Crystal & Space group & Case & lab value & Method & Result \\
\hline
VMo2 & I4/mmm & - & - & PBEsol+DMFT & electronic heat capacity coefficient γ 4.254 mJ/(mol K²) \\
Sc8GeAs5 & I-4 & - & - & r²SCAN & energy above hull 52 meV/atom; cohesive energy 4.89 eV/atom; states at Fermi level 0.62 per eV per atom; unenhanced Sommerfeld coefficient 20.6 mJ/(mol K²); density 4.87 g/cm³ \\
NbPt4Se8Te2 & P3m1 & - & - & PBEsol+DMFT & electronic heat capacity coefficient γ 14.85 mJ/(mol K²) \\
VNi4Al5 & P4/mmm & - & - & r²SCAN & energy above hull 17 meV/atom; cohesive energy 4.72 eV/atom; states at Fermi level 0.36 per eV per atom; unenhanced Sommerfeld coefficient 8.5 mJ/(mol K²); density 5.67 g/cm³ \\
Ho3N2 & P-3m1 & element: Ho & - & a learned potential, harmonic, on a structure that the potential relaxed and DFT didn't & ratio of the lowest phonon gap's upper edge to its lower (1 if there is no gap) by a learned potential 1.6; zero-point energy by a learned potential 43.9 meV per atom; vibrational entropy at 298 K by a learned potential 142.0 J/(mol K); mean frequency of Ho's vibrations by a learned potential 127 cm⁻¹; root-mean-square displacement of Ho along one axis at 298 K by a learned potential 0.066 Å \\
CaMn2P2 & I4/mmm & -1% biaxial strain in the (001) plane & - & PBEsol+DMFT & electronic heat capacity coefficient γ 45.995 mJ/(mol K²) \\
HfZrSb & P4/nmm & - & - & r²SCAN & energy above hull 15 meV/atom; cohesive energy 5.50 eV/atom; states at Fermi level 0.64 per eV per atom; unenhanced Sommerfeld coefficient 4.53 mJ/(mol K²); density 9.72 g/cm³; formation energy with spin-orbit coupling -0.633 eV/atom \\
Ta3NiB7 & Cmcm & - & - & r²SCAN & energy above hull 132 meV/atom; cohesive energy 7.09 eV/atom; states at Fermi level 0.30 per eV per atom; unenhanced Sommerfeld coefficient 7.7 mJ/(mol K²); density 11.32 g/cm³; formation energy with spin-orbit coupling -0.551 eV/atom \\
LaPtNiIn2 & P4/nmm & - & - & PBEsol+DMFT & electronic heat capacity coefficient γ 10.550 mJ/(mol K²) \\
GeSbP & Pm & - & - & r2SCAN+rVV10 & isochoric heat capacity (50 K) 23.1 J/(mol K); isochoric heat capacity (100 K) 43.5 J/(mol K); isochoric heat capacity (200 K) 62.4 J/(mol K); isochoric heat capacity (298 K) 68.7 J/(mol K); isochoric heat capacity (600 K) 73.2 J/(mol K); isochoric heat capacity (1000 K) 74.1 J/(mol K) \\
Rb4Au7Sn2 & R-3m & - & - & r²SCAN & energy above hull 0.0 meV/atom; cohesive energy 2.96 eV/atom; states at Fermi level 0.25 per eV per atom; unenhanced Sommerfeld coefficient 7.7 mJ/(mol K²); density 8.22 g/cm³; formation energy with spin-orbit coupling -0.379 eV/atom \\
HfW2RuO8 & Cmm2 & - & - & PBEsol+DMFT & electronic heat capacity coefficient γ 14.24 mJ/(mol K²) \\
HfZrO4 & I41/a & - & - & PET-OMAD-S (machine-learned potential) & mean linear thermal expansion coefficient at 300 K 11.37 10⁻⁶/K; mean Grüneisen parameter at 300 K 2.083; heat capacity at constant pressure at 300 K 117.12 J/(mol K); entropy at 298.15 K 120.12 J/(mol K) \\
V4ZrS10 & P-3m1 & -3% biaxial strain in (0001), no Poisson relaxation & - & PBEsol+DMFT & electronic heat capacity coefficient γ 43.27 mJ/(mol K²) \\
anhydrite (CaSO4) & Cmcm & - & heat capacity 99.7 J/(mol K) (298.15 K) & r²SCAN & isochoric heat capacity (50 K) 16.8 J/(mol K); isochoric heat capacity (100 K) 46.2 J/(mol K); isochoric heat capacity (200 K) 78.6 J/(mol K); isochoric heat capacity (298 K) 98.4 J/(mol K); isochoric heat capacity (600 K) 128.4 J/(mol K); isochoric heat capacity (1000 K) 141.0 J/(mol K) \\
BiSc2Se5 & C2/m & - & - & PET-MAD, harmonic, on a structure that the potential relaxed and DFT didn't & ratio of the lowest phonon gap's upper edge to its lower (1 if there is no gap) by a learned potential 1; zero-point energy by a learned potential 25.6 meV per atom; vibrational entropy at 298 K by a learned potential 311.2 J/(mol K) \\